According to r2SCAN with HSE06 band edges, a Eu-on-Ca substitution in sarabauite CaSb10O10S6 (remark: The perfect crystal gains by a distortion that a defect or a carrier set off in another calculation, so it is probably unstable at 0 K, and these numbers are for the undistorted form) has a zero-phonon line for hole capture in charge state 0 of 1.27 eV, a Franck–Condon shift for hole capture at charge 0 of 0.22 eV, an average phonon energy ⟨ħω⟩ for hole trapping at a defect of charge 0 of 55 meV, a lower bound on the electron–phonon coupling strength (Huang–Rhys S) for hole capture at defect charge 0 of 4.0, a classical activation energy for non-radiative capture of a hole by the defect with charge 0 of 1.26 eV and a peak emission energy Eem for hole capture at charge 0 (if radiative) of 1.05 eV.
At the r2SCAN with HSE06 band edges level, Zn on the Sn site in ilmenite zinc metastannate shows a zero-phonon line for hole capture in charge state -2 of 1.79 eV, a Franck–Condon shift for hole capture at charge -2 of 0.41 eV, an average phonon energy ⟨ħω⟩ for hole trapping at a defect of charge -2 of 44 meV, a lower bound on the electron–phonon coupling strength (Huang–Rhys S) for hole capture at defect charge -2 of 9.4 and a peak emission energy Eem for hole capture at charge -2 (if radiative) of 1.38 eV.
According to r2SCAN+rVV10 with HSE06 band edges, Se vacancy in BaYAgSe3 (space group Cmcm) (site 8f at 0 0.36 0.05) (remark: further charges may be stable) has an E_ZPL (electron capture, initial charge +1) of 1.04 eV, a Franck–Condon relaxation energy on electron trapping by the +1 charge state of 0.52 eV, a mean energy of the phonons coupled to electron capture by a center of charge +1 of 15 meV, a Huang–Rhys factor (lower bound) for electron capture in the +1 charge state of 35.5, a classical energy barrier to non-radiative electron capture by the defect in charge state +1 of 0.13 eV and a peak photon energy emitted if electron capture by the +1 charge state is radiative of 0.52 eV.
At the DD-RSH-CAM level, a Zn interstitial in h-boron nitride shows an E_ZPL (electron capture, initial charge +2) of 3.60 eV, a Franck–Condon relaxation energy on electron trapping by the +2 charge state of 1.17 eV, a mean energy of the phonons coupled to electron capture by a center of charge +2 of 66 meV, a Huang–Rhys factor (lower bound) for electron capture in the +2 charge state of 17.6, a classical energy barrier to non-radiative electron capture by the defect in charge state +2 of 1.26 eV and a peak photon energy emitted if electron capture by the +2 charge state is radiative of 2.43 eV.
At the r2SCAN with HSE06 band edges level, a native O interstitial in aluminum vanadate (AlVO4) (space group C2/m) shows an E_ZPL (electron capture, initial charge +1) of 2.19 eV, a Franck–Condon relaxation energy on electron trapping by the +1 charge state of 1.18 eV, a mean energy of the phonons coupled to electron capture by a center of charge +1 of 82 meV, a Huang–Rhys factor (lower bound) for electron capture in the +1 charge state of 14.4, a classical energy barrier to non-radiative electron capture by the defect in charge state +1 of 0.21 eV and a peak photon energy emitted if electron capture by the +1 charge state is radiative of 1.01 eV.
At the r2SCAN with HSE06 band edges level, a native O interstitial in Cs3LiTi7O16 (space group P1) shows an E_ZPL (electron capture, initial charge +1) of 3.07 eV, a Franck–Condon relaxation energy on electron trapping by the +1 charge state of 1.47 eV, a peak photon energy emitted if electron capture by the +1 charge state is radiative of 1.61 eV and an emission bandwidth at room temperature for electron capture by a center of charge +1 of 0.88 eV.
At the HSE06 hybrid DFT level, a native O interstitial in calcium orthogermanate (Ca2GeO4) (space group Pnma) shows a zero-phonon line for hole capture in charge state -1 of 3.19 eV and a Franck–Condon shift for hole capture at charge -1 of 3.57 eV.
At the r2SCAN with HSE06 band edges level, a N vacancy in lithium azide (LiN3) (space group C2/m) (crystallographic site 2d, (x, y, z) = (0, 0.5, 0.5)) shows a zero-phonon line for hole capture in charge state 0 of 3.39 eV, a Franck–Condon shift for hole capture at charge 0 of 1.65 eV, an average phonon energy ⟨ħω⟩ for hole trapping at a defect of charge 0 of 137 meV, a lower bound on the electron–phonon coupling strength (Huang–Rhys S) for hole capture at defect charge 0 of 12.0, a classical activation energy for non-radiative capture of a hole by the defect with charge 0 of 0.46 eV and a peak emission energy Eem for hole capture at charge 0 (if radiative) of 1.75 eV.